DFT results

CsP2Ru2 (#139) / HSE / conventional cell volume 228.1 Å³ / number of formula units Z 2
CaCu5-type LaCu5 (P6/mmm) / PET-OMat-S (machine-learned potential) / conventional cell volume (6 atoms) 95.26 Å³
dhcp Pd (P63/mmc) / GGA-PBEsol / conventional cell volume (4 atoms) 58.54 Å³ / volume per atom 14.64 Å³
Ag2GeS3 (#36) / BLYP / conventional cell volume (Z = 4) 594.5 Å³ / volume per atom 24.77 Å³
CSi2 (I41/amd) / LDA / conventional cell volume (Z = 4) 153.3 Å³ / volume per atom 12.78 Å³
Ge2HfNi (#129) / PET-OMat-S (machine-learned potential) / conventional cell volume 128.0 Å³ / number of formula units Z 2
Ga2Ru3Sc (#164) / r²SCAN / conventional cell volume 86.04 Å³ / number of atoms in the cell 6
CHf6 (#162) / GGA-PBEsol / conventional cell volume 136.9 Å³ / number of formula units Z 1